First-principles data

According to PBE, AlF4Rb in Pmmn, no. 59 has a unit cell volume of 351.0 Å³ and a number of formula units Z of 4.
At the r²SCAN+rVV10 level, AgLa3 in R-3c, no. 167 shows a conventional cell volume (hexagonal axes) of 775.7 Å³ and a number of atoms in the cell of 24.
At the r²SCAN level, C4NbTa3 in Pm-3m, no. 221 shows a unit cell volume (8 atoms) of 89.17 Å³.
At the rev-vdW-DF2 level, B3N4Sc in C2/m, no. 12 shows a unit-cell volume of 279.2 Å³ and a number of formula units Z of 4.
At the r²SCAN level, N2ScV in R-3m, no. 166 shows a unit cell volume (hexagonal axes, Z = 3) of 120.0 Å³.
According to r²SCAN, BaRhF6 in R-3m has a cell volume V (hexagonal axes) of 345.8 Å³ and a number of atoms in the cell of 24.
According to r²SCAN+rVV10, NaSrAlH2F4 in P3 has a unit-cell volume of 329.9 Å³ and a number of atoms in the cell of 27.
At the PET-OMat-S (machine-learned potential) level, Sc2ZnZr3 in P4/mmm, no. 123 shows a unit cell volume of 132.0 Å³ and a number of formula units Z of 1.
At the PET-OMAD-S+D3(BJ) (machine-learned potential) level, Mg3O4Zn in Pm-3m, no. 221 shows a cell volume V of 73.96 Å³, a number of formula units Z of 1 and a volume per atom of 9.245 Å³.
At the rVV10 level, AsP in C2/m shows a volume of the unit cell (Z = 4) of 177.3 Å³.
At the SevenNet-0+D3(BJ) (machine-learned potential) level, γ-InSe shows a unit cell volume (hexagonal axes, Z = 6) of 357.2 Å³.
According to PBE, La2Os2Ir3B4 in Fmmm has a volume of the conventional unit cell of 645.5 Å³ and a number of atoms in the cell of 44.
According to r²SCAN+D3(BJ)+SOC, Cs-I has a volume of the conventional unit cell of 239.4 Å³ and a number of atoms in the cell of 2.
At the r²SCAN+D4 level, Cu2SSiTe2 in Cm, no. 8 shows a cell volume of 270.2 Å³ and a number of atoms in the cell of 12.
At the MACE-MPA-0 (machine-learned potential) level, CuNiPdSn in F-43m, no. 216 shows a unit-cell volume of 234.3 Å³, a number of atoms in the cell of 16 and a volume per atom of 14.64 Å³.
At the r²SCAN+rVV10 level, AgCl6Cs2Ir in Fm-3m, no. 225 shows a volume of the unit cell (40 atoms) of 1036 Å³.
At the HSE06 level, CaMgO6Ru2 in P312, no. 149 (remark: not the ground state; doubtful) shows a volume of the conventional unit cell of 121.4 Å³, a number of formula units Z of 1 and a volume per atom of 12.14 Å³.
According to r²SCAN+U, LiMg2NiO4 in C2/m, no. 12 has a volume of the unit cell of 141.4 Å³, a number of atoms in the cell of 16 and a volume per atom of 8.840 Å³.
At the PBEsol level, Cu2CdSiTe4 in Aem2 shows a unit cell volume (Z = 4) of 876.9 Å³.
At the r²SCAN level, Cu6TaTi2 in P6/mmm, no. 191 shows a volume of the unit cell of 118.9 Å³ and a number of formula units Z of 1.
According to LDA, Ba2O6TiZr in Fm-3m, no. 225 has a unit-cell volume of 532.2 Å³, a number of formula units Z of 4 and a volume per atom of 13.31 Å³.
According to SevenNet-0 (machine-learned potential), AuBaLaTe3 in Cmcm, no. 63 has a unit cell volume (24 atoms) of 840.8 Å³.
At the PBEsol level, GeSi in Imm2, no. 44 shows a unit cell volume of 257.4 Å³ and a number of formula units Z of 6.
According to PBEsol, Al3AsSb2 in Cm, no. 8 has a volume of the conventional unit cell of 649.7 Å³ and a number of formula units Z of 4.